PtZnTeO6 (P4_2nm, #102) by r²SCAN (remark: without LO-TO splitting) -> ω_max(Γ) 772 1/cm
(C6H8N4)I2 (C2/m) by r2SCAN+rVV10 -> average Bader volume of C 10.0 Å3, average Bader volume of H 4.2 Å3, average Bader volume of N 12.4 Å3, average Bader volume of I 52.1 Å3
In0.875Ga0.125As0.25P0.75/InP interface on a (110) InP substrate by HSE06+SOC -> conduction band lineup (second layer measured from the first layer) 0.118 eV, valence band lineup (first layer measured from the second layer) 0.140 eV, calculated band gap Eg of the first layer 1.127 eV, calculated band gap Eg of the second layer 1.384 eV
Cr3SbP4O16 (Pm, #6) by r2SCAN+U -> net spin moment 0.38 Bohr magnetons per atom